Compound & Symmetry & Case & Theory & Change in total magnetization [Bohr magnetons] \\
\hline
double perovskite Sr$_2$CoTeO$_6$ & - & neutral strontium vacancy, Sr-rich & r²SCAN+U & 0.0 \\
rhombohedral Ba$_2$NF & R-3m & neutral barium vacancy, Ba-rich & r2SCAN & 0.0 \\
CdZn2S3 & Cc & neutral Cd vacancy, Cd-rich & r2SCAN & 0.0 \\
cubic Sr$_6$HfO$_8$ & Fm-3m & neutral hafnium vacancy, Hf-rich & r2SCAN & 0.0 \\
tetragonal germanium ditelluride (GeTe$_2$) & I-42d & neutral germanium vacancy, Ge-rich & r²SCAN+rVV10 & 0.0 \\
monoclinic PdGeS$_3$ & C2/m & neutral palladium vacancy, Pd-rich & r²SCAN+rVV10 & 0.0 \\
MgHgS2 & P3m1 & neutral Mg vacancy, Mg-rich & r2SCAN & 0.0 \\
orthorhombic La$_2$NiO$_4$ & Cmce & neutral lanthanum vacancy, La-rich & r²SCAN+U & 1 \\
orthorhombic CaV$_4$O$_{10}$ & Pmm2 & neutral calcium vacancy, Ca-rich & r²SCAN+U & 2 \\
monoclinic Sr$_3$Si$_2$As$_4$ & C2/c & neutral silicon vacancy, Si-rich & r²SCAN+rVV10 & 0.0 \\
triclinic Gd$_2$Zn(SO$_4$)$_2$(TeO$_3$)$_2$ & P-1 & neutral gadolinium vacancy, Gd-rich & r2SCAN & -8 \\